Calculated properties

We ran PBEsol+DMFT on monoclinic BaGe2Ni (space group P21/m, no. 11) and found that its electronic specific heat coefficient is 6.760 mJ/(mol K²).
When Ti2SSe3 (space group Pm) (-1.5% uniaxial strain along [100]) is calculated with PBEsol+DMFT, the electronic specific heat coefficient is 2.532 mJ/(mol K²).
We ran PBEsol+DMFT on Rh3NiAl2 (space group P4/mmm) and found that its electronic specific heat coefficient is 35.904 mJ/(mol K²).
When tetragonal CdIr3V2 (space group P4/mmm, no. 123) is calculated with PBEsol+DMFT, the electronic specific heat coefficient is 17.478 mJ/(mol K²).
When trigonal Al3Rh2 (space group P-3m1, no. 164) is calculated with PBEsol+DMFT, the electronic specific heat coefficient is 7.115 mJ/(mol K²).
We ran PBEsol+DMFT on hexagonal AgGaTi (space group P63/mmc, no. 194) ((0001) in-plane biaxial strain of +1.5%, no out-of-plane cell relaxation) and found that its electronic specific heat coefficient is 10.563 mJ/(mol K²).
When tetragonal Fe4Zn3 (space group I4/mmm, no. 139) is calculated with PBEsol+DMFT, the electronic specific heat coefficient is 82.46 mJ/(mol K²).
When tetragonal TaTiW2 (space group P4/mmm, no. 123) (SL with (m, n) = (1, 1)) is calculated with PBEsol+DMFT, the electronic specific heat coefficient is 13.164 mJ/(mol K²).
We ran PBEsol+DMFT on tetragonal NbO6Pb2Ti (space group P4/mmm, no. 123) and found that its electronic specific heat coefficient is 7.90 mJ/(mol K²).
We ran PBEsol+DMFT on hexagonal SeTi (space group P63/mmc, no. 194) (under uniaxial strain of -1% in the [0001] direction) and found that its electronic specific heat coefficient is 4.282 mJ/(mol K²).
When cubic CrFeTa2 (space group Pm-3m, no. 221) is calculated with PBEsol+DMFT, the electronic specific heat coefficient is 9.800 mJ/(mol K²).
When a (001)-oriented film of Al8FeRh2 (film thickness ~11 Å, plane indexed on the ordered lattice, Ga replacing the outermost Al atoms) is calculated with PBEsol+DMFT, the electronic specific heat coefficient is 19.68 mJ/(mol K²).